* tetragonal Co4Mn3Ge (I4/mmm, No. 139): DFT (r2SCAN) maximum local magnetic moment 3.09 μB, magnetization 1.652 T, Fermi-level spin polarization magnitude 91 %, min(E_non-FM) − E_FM 105 meV per magnetic atom
* monoclinic BiSe2 (C2/m, No. 12): r²SCAN+rVV10 ⟨q_Bader⟩(Bi) 1.17 e, ⟨q_Bader⟩(Se) -0.59 e
* monoclinic AgZr2Sc (Cm, No. 8): DFT (r2SCAN) spectral width of the hyperbolic regime 0.00 eV, avg. Im ε_inter for λ from 800 to 2500 nm 46
* rhombohedral Pd8MgCa3 (R3m, No. 160): DFT (r2SCAN) density of states at the Fermi energy 0.60 per eV per atom